DFT results

We ran DFT-r2SCAN on As2Pd8Pt (space group No. 12) and found that its states at the Fermi level per eV per atom of its element (Pd 4d) is 0.45, its states at the Fermi level per eV per atom of its element (Pt 5d) is 1.22, its states at the Fermi level per eV per atom of its element (As 4s) is 0.13 and its states at the Fermi level per eV per atom of its element (As 4p) is 0.40.

We ran DFT-r2SCAN on Au4GeLa2Zn3 (space group No. 115) and found that its states at the Fermi level per eV per atom of its element (La 5d) is 1.20, its states at the Fermi level per eV per atom of its element (La 4f) is 0.11, its states at the Fermi level per eV per atom of its element (Au 5d) is 0.078, its states at the Fermi level per eV per atom of its element (Zn 3d) is 0.008, its states at the Fermi level per eV per atom of its element (Ge 4s) is 0.048 and its states at the Fermi level per eV per atom of its element (Ge 4p) is 0.31.